Computed values

[r²SCAN] monoclinic PdTa2S5 [C2/m]: bare Drude plasma energy = 1.32 eV, minimum unscreened plasma energy over polarizations = 0.75 eV, ħω of the lowest plasmon = 21.11 eV, solar energy absorption of an opaque layer = 66 %, fraction of daylight transmitted by a 10-nm-thick film = 52 %, hyperbolic bandwidth = 0.00 eV
[rMS-RPBEl] trigonal PdNiCo8 [P3m1]: density of states N(E) averaged over approximately EF ± 0.2 eV = 0.706 states/eV per atom, spin polarisation near the Fermi level = -58.68 %, maximum local spin moment = 1.852 Bohr magnetons
[r²SCAN] tetragonal Ga4RhNi3 [P4/mmm], (103) surface plane, non-spin-polarized: surface energy γ = 1.36 J/m^2
[r²SCAN+U+rVV10] triclinic VSnInF6 [P1]: electron effective mass m* = 24.00 mₑ
[r²SCAN+rVV10] Pm-3m Sc3InN(100) on I41/amd Mg2NF(001) (remark: this method failed a lab check: work of separation): ideal work of separation = 1.18 J/m^2
[r²SCAN+SOC] HfPd5 [P2/m]: cell volume per atom = 15.5 Å³ per atom
[r²SCAN+rVV10] Ti–Al–O glass (20.1 at.% Ti, 15.8 at.% Al and 64 at.% O) (remark: a learned potential made the glass): harmonic specific heat at 500 K = 0.885 J g⁻¹ K⁻¹, harmonic specific heat at 600 K = 0.925 J g⁻¹ K⁻¹
[r²SCAN+rVV10 with HSE06 band edges] P-3m1 Pr2O3(0001) on F-43m ZnS(111)B, fit 2 (remark: 4f levels left out): hole barrier from the film into the substrate = -0.743 eV, electron barrier from the substrate into the film = 1.05 eV
[r²SCAN+rVV10 with HSE06 band edges] ZnIn2Te4(100)/TiPtSn(100): hole barrier from the film into the substrate = -0.25 eV, electron barrier from the substrate into the film = -0.01 eV
[r²SCAN+rVV10] trigonal Bi2PuLi2Na [P-3m1]: Li–Bi nearest-neighbor distance = 2.85 angstrom, Na–Li nearest-neighbor distance = 3.01 angstrom, Pu–Bi nearest-neighbor distance = 3.30 angstrom
[HSE] zinc-blende aluminum phosphide [F-43m], cobalt-for-aluminum substitution (Co_Al): 0–0 transition energy for electron capture starting from charge state 0 = 1.71 eV, dFC (electron capture, initial charge state 0) = 0.18 eV, average phonon energy for electron capture in charge state 0 = 44 meV, luminescence band maximum for radiative capture of an electron by the defect with charge 0 = 1.53 eV
[HSE] cubic indium(III) oxide, molybdenum-fluorine pair (Mo_In–F_i): net spin magnetic moment ms at defect charge +1 = 1 Bohr magnetons, net spin magnetic moment ms at defect charge 0 = 2 Bohr magnetons
[r²SCAN] monoclinic TbSeO3F [P21/m]: density-of-states mass of conduction electrons = 2.3 mₑ, CB effective density of states at 300 K = 8.5e+19 cm^-3, CB1–CB2 separation = 1.01 eV, mh* = 2.2 mₑ, m*_DOS,h = 4.2 mₑ, NV (300 K) = 2.1e+20 cm^-3
[sX-LDA] rhombohedral VGa3O7 [R3m], (11-20) biaxial strain, ε = +1%: theoretical band-gap energy = 4.97 eV
[PBEsol+DMFT] monoclinic VSn2TiSe3S5 [Pm]: theoretical band-gap energy = 0.00 eV
[r²SCAN] CaAlO2 [P1]: cell volume per atom = 12.7 Å³ per atom